| Crystal | Symmetry | Theory | Remark | Result |
|---|---|---|---|---|
| MnNi2Sb | P42/mmc | LDA | not the ground state | unit-cell volume (16 atoms) 214.1 Å³; volume per atom 13.38 Å³ |
| YIr$_{3}$ | R$\bar{3}$m | PBE | - | cell volume (hexagonal axes) 642.2 Å³; number of atoms in the cell 36; volume per atom 17.84 Å³ |
| L21 Ru$_{2}$TiGe | - | r2SCAN | - | cell volume V (Z = 4) 220.3 Å³; volume per atom 13.77 Å³ |
| Ca$_{3}$Pt$_{9}$B$_{2}$As | P$\bar{3}$m1 | r2SCAN | - | unit-cell volume (Z = 1) 256.1 Å³ |
| La$_{2}$ScTaO$_{7}$ | Cmmm | PBEsol | - | volume of the unit cell 307.6 Å³; number of formula units Z 2 |
| CdBiO$_{2}$Br | P2$_{1}$/m | PET-OMAD-S (machine-learned potential) | - | volume of the unit cell 198.5 Å³; number of formula units Z 2 |
| Al$_{2}$SeS | R3m | rev-vdW-DF2 | - | volume of the conventional unit cell (hexagonal axes, 12 atoms) 281.0 Å³ |
| CdZnSSe | P3m1 | LDA | - | unit-cell volume 274.5 Å³; number of formula units Z 3 |
| HfZrO | P2$_{1}$/c | r2SCAN | - | unit cell volume (Z = 4) 186.8 Å³ |
| silver(I) iodide (AgI) | F$\bar{4}$3m | PBE | - | unit cell volume (8 atoms) 293.2 Å³ |
| UHf$_{2}$O$_{6}$ | C2/m | PBEsol | - | cell volume V 248.4 Å³; number of formula units Z 2 |
| double perovskite Ca$_{2}$AlNbO$_{6}$ | - | r2SCAN | - | cell volume (Z = 2) 221.2 Å³; volume per atom 11.06 Å³ |
| Nb$_{5}$Tl$_{2}$Te$_{2}$ | P4/mmm | PBEsol | - | volume of the unit cell 397.1 Å³; number of atoms in the cell 18 |
| RbAuO2 | Cmcm | WC | - | volume of the unit cell 348.9 Å³; number of formula units Z 4; volume per atom 21.81 Å³ |
| calcium cyanamide (CaCN$_{2}$) | R$\bar{3}$m | LDA | - | cell volume (hexagonal axes, Z = 3) 166.1 Å³ |
| NaVS2 | R3m | SevenNet-0 (machine-learned potential) | not the ground state | unit cell volume (hexagonal axes, 12 atoms) 220.1 Å³ |